According to r2SCAN, LiAl<sub>3</sub>O(BO<sub>4</sub>)(BO<sub>3</sub>) (No. 11) has a volumetric mass density of 3.43 g/cc and a cohesive energy E<sub>c</sub> of 6.35 eV/atom.
At the PBEsol level, ordered AlP<sub>0.5</sub>Sb<sub>0.5</sub> (No. 166) shows a volumetric mass density of 4.449 g/cc, a mean nearest-neighbour distance of 2.611 Å, an a of 3.669 Å, a unit-cell edge length c of 19.85 Å and a ⟨d⟩ from the Al site to its 6 NNs of 2.697 Å.
According to r2SCAN, Na2SrMg(PO4)2 (P21/c) has a volumetric mass density of 3.57 g/cc, an energy relative to competing phases of -26 meV per atom and a cohesive energy E<sub>c</sub> of 5.32 eV/atom.
At the r²SCAN+rVV10 level, Cs<sub>2</sub>LiYF<sub>6</sub> (No. 225) shows a volumetric mass density of 4.76 g/cc, an energy relative to competing phases of 13 meV per atom and a cohesive energy E<sub>c</sub> of 4.91 eV/atom.
According to r2SCAN, HfBe<sub>3</sub>B<sub>2</sub> (No. 191) has a volumetric mass density of 6.98 g/cc, an energy relative to competing phases of 374 meV per atom, a cohesive energy E<sub>c</sub> of 5.18 eV/atom and a Fermi-level density of states of 0.26 per eV per atom.
As measured, Ge (Fd-3m) has a density of 5.36 g/cm³ (298 K). At the r²SCANh level, β-tin germanium (No. 141) shows a volumetric mass density of 6.53 g/cc.
At the r2SCAN level, GaAlTe5 (I-4) shows a volumetric mass density of 5.28 g/cc, an energy relative to competing phases of 4 meV per atom and a cohesive energy E<sub>c</sub> of 2.89 eV/atom.
At the r²SCAN+U level, BiMnTeO<sub>6</sub> (No. 5) shows a volumetric mass density of 6.86 g/cc and an energy relative to competing phases of -23 meV per atom.
According to r2SCAN, Hf<sub>6</sub>RuSn<sub>2</sub> (No. 189) has a volumetric mass density of 12.40 g/cc, an energy relative to competing phases of 21 meV per atom, a cohesive energy E<sub>c</sub> of 6.14 eV/atom and a Fermi-level density of states of 0.80 per eV per atom.
At the rev-vdW-DF2 level, Lu<sub>2</sub>ZrO<sub>4</sub>I<sub>2</sub> (No. 139) shows a volumetric mass density of 7.59 g/cc.
At the r²SCAN+rVV10 level, Ba<sub>2</sub>InO<sub>3</sub>I (No. 129) shows a volumetric mass density of 6.16 g/cc, an energy relative to competing phases of -6 meV per atom and a cohesive energy E<sub>c</sub> of 4.88 eV/atom.
At the PBEsol level, Ti2NbRu (P4/nmm) shows a volumetric mass density of 7.80 g/cc and a Fermi-level density of states of 1.01 per eV per atom.
Experimentally, unstrained CeO2 (Fm-3m) has a density of 7.13 g/cm³ (298 K). According to r2SCAN, ceria (ceric oxide) (No. 225) ((001)-plane biaxial strain: +1%) has a volumetric mass density of 7.020 g/cc, a mean nearest-neighbour distance of 2.365 Å, a min. O–1NN distance of 2.365 Å, a distance from oxygen to the furthest atom in its first coordination sphere of 2.365 Å and a perpendicular strain ε<sub>⊥</sub> along the (001) normal of -0.572 %.
According to r2SCAN, Fe<sub>2</sub>UO<sub>6</sub> (No. 163) has a volumetric mass density of 7.18 g/cc, an energy relative to competing phases of 123 meV per atom and a cohesive energy E<sub>c</sub> of 5.79 eV/atom.
According to PBE, In<sub>6</sub>WO<sub>12</sub> (No. 148) has a volumetric mass density of 7.28 g/cc, an energy relative to competing phases of 27 meV per atom and a cohesive energy E<sub>c</sub> of 4.80 eV/atom.
At the r2SCAN level, NaTl<sub>2</sub>Sb (No. 123) shows a volumetric mass density of 8.11 g/cc, an energy relative to competing phases of 76 meV per atom, a cohesive energy E<sub>c</sub> of 2.11 eV/atom and a Fermi-level density of states of 0.65 per eV per atom.
At the r²SCAN+U+rVV10 level, Co<sub>2</sub>CrBr<sub>6</sub> (No. 7) shows a volumetric mass density of 4.89 g/cc and an energy relative to competing phases of 61 meV per atom.
According to r2SCAN, RbAg<sub>3</sub>S<sub>2</sub> (No. 164) has a volumetric mass density of 4.52 g/cc, an energy relative to competing phases of 3 meV per atom and a cohesive energy E<sub>c</sub> of 3.04 eV/atom.
As measured, Mg2Ge (Fm-3m) has a density of 3.09 g/cm³ (298 K). According to PBEsol, Ni2In-type dimagnesium germanide has a volumetric mass density of 3.49 g/cc and a Fermi-level density of states of 0.32 per eV per atom.
In experiments on Ag2FeSiS4 (monoclinic), the density is 4.242 g/cm³ (single crystal, calculated from X-ray cell). At the r2SCAN level, Ag2FeSiS4 (Pc) shows a volumetric mass density of 4.26 g/cc, an energy relative to competing phases of 4 meV per atom and a cohesive energy E<sub>c</sub> of 3.86 eV/atom.
At the r2SCAN level, K3MoO3(PO4) (C2/m) shows a volumetric mass density of 3.21 g/cc, an energy relative to competing phases of -17 meV per atom and a cohesive energy E<sub>c</sub> of 5.00 eV/atom.
According to r2SCAN, Li<sub>3</sub>CuS<sub>2</sub> (No. 115) has a volumetric mass density of 2.80 g/cc, an energy relative to competing phases of 19 meV per atom and a cohesive energy E<sub>c</sub> of 3.59 eV/atom.
At the PBE level, Tl3CoCl5 (I4/mcm) shows a volumetric mass density of 5.22 g/cc, an energy relative to competing phases of 8 meV per atom and a cohesive energy E<sub>c</sub> of 2.95 eV/atom.
At the r²SCAN+rVV10 level, K2FeSiO4 (I-4) shows a volumetric mass density of 3.19 g/cc, an energy relative to competing phases of 67 meV per atom and a cohesive energy E<sub>c</sub> of 5.10 eV/atom.